First-principles data

1. Li4TiO4 (Cmcm): DFT-r2SCAN net moment 0.00 μB/formula unit